| Crystal | Symmetry | Method | Result |
|---|---|---|---|
| CoCuAl | F-43m, cubic | EAM (force field) | unit-cell volume 184.1 Å³; number of atoms in the cell 12 |
| Nb2Fe3Al | P63/mmc | r2SCAN | unit-cell volume 166.2 Å³; number of atoms in the cell 12; volume per atom 13.85 Å³ |
| Sc2LuAlO6 | R3, rhombohedral | LDA | unit-cell volume (hexagonal axes) 323.2 Å³; number of atoms in the cell 30 |
| PdSnS4 | P-1 | HSE06+D3(BJ) | unit-cell volume (Z = 1) 116.2 Å³; volume per atom 19.37 Å³ |
| ilmenite-type ZnSiO3 | R-3 | PBE | unit-cell volume (hexagonal axes, 30 atoms) 280.4 Å³; volume per atom 9.347 Å³ |
| In2Ga4SbP5 | Cm | PET-OMAD-S (machine-learned potential) | unit-cell volume 550.6 Å³; number of formula units Z 2 |
| Cd2V2O7 | Fd-3m, cubic | r2SCAN+rVV10 | unit-cell volume (88 atoms) 968.9 Å³ |
| BiMnTe2I | R3m, rhombohedral | r2SCAN+rVV10 | unit-cell volume (hexagonal axes) 491.1 Å³; number of atoms in the cell 15 |
| La3Au5Si2 | P3m1, trigonal | r2SCAN | unit-cell volume 1162 Å³; number of atoms in the cell 50; volume per atom 23.24 Å³ |
| SrCu2Se2 | P-3m1, trigonal | r2SCAN | unit-cell volume 105.2 Å³; number of formula units Z 1; volume per atom 21.04 Å³ |
| PdAu6 | P4/mmm | r2SCAN | unit-cell volume 129.2 Å³; number of atoms in the cell 7 |
| ScN | Cmcm, orthorhombic | PBE | unit-cell volume (Z = 4) 107.3 Å³ |
| BaCaMgTe3 | Cmcm, orthorhombic | r2SCAN+rVV10 | unit-cell volume 818.6 Å³; number of atoms in the cell 24 |
| Sc3Fe2Si3 | Cmcm, orthorhombic | r2SCAN | unit-cell volume (Z = 4) 512.3 Å³ |
| RbKGe2H6 | Pm | r2SCAN | unit-cell volume 178.9 Å³; number of atoms in the cell 10 |
| Y2GaCu3O6 | C2/m, monoclinic | SCAN+rVV10 | unit-cell volume (Z = 2) 328.2 Å³ |
| CsRbH2Br2Cl2 | C2 | r2SCAN50 | unit-cell volume 493.3 Å³; number of formula units Z 2; volume per atom 30.83 Å³ |
| PtSb | Fm-3m, cubic | LAK | unit-cell volume (Z = 4) 175.5 Å³; volume per atom 21.94 Å³ |
| Y3Pd5 | Cmcm, orthorhombic | r2SCAN | unit-cell volume (Z = 4) 629.1 Å³ |
| Sc2TaNbN4 | P-6m2, hexagonal | PBE | unit-cell volume 87.15 Å³; number of formula units Z 1 |
| CaFeO2Br | C2/m, monoclinic | CHGNet 0.3.0 (machine-learned potential) | unit-cell volume (Z = 4) 358.5 Å³; volume per atom 17.93 Å³ |
| ordered Ge0.25Si0.75 | R-3m, rhombohedral | r2SCAN+rVV10 | unit-cell volume (hexagonal axes, 24 atoms) 494.5 Å³ |
| Cd2Ge2AsP3 | C2, monoclinic | r2SCAN | unit-cell volume 369.8 Å³; number of formula units Z 2 |
| AgCu2Al | Fm-3m | PBE | unit-cell volume (16 atoms) 227.2 Å³ |
| NbMoSe3Te | P3m1 | LDA | unit-cell volume (Z = 1) 125.9 Å³; volume per atom 20.98 Å³ |
| Ca2NiIrZn | Imm2, orthorhombic | r2SCAN | unit-cell volume (Z = 2) 194.9 Å³; volume per atom 19.49 Å³ |
| ScFe2SiC | Cmcm, orthorhombic | HSE06 | unit-cell volume (Z = 4) 234.8 Å³ |
| ZrHf5C5N | Cm, monoclinic | PBE | unit-cell volume (Z = 2) 300.0 Å³ |
| MoRhP | P-62m, hexagonal | MACE-MPA-0 (machine-learned potential) | unit-cell volume 121.9 Å³; number of atoms in the cell 9 |
| CdZn2Te3 | P3m1, trigonal | CHGNet 0.3.0 (machine-learned potential) | unit-cell volume 189.4 Å³; number of formula units Z 1 |
| ordered Na0.5Li0.5Cl | P4/mmm, tetragonal | PET-MAD-S 1.6 (machine-learned potential) | unit-cell volume (4 atoms) 78.52 Å³ |
| Te2AsPS | C2/m, monoclinic | rVV10 | unit-cell volume 515.0 Å³; number of atoms in the cell 20 |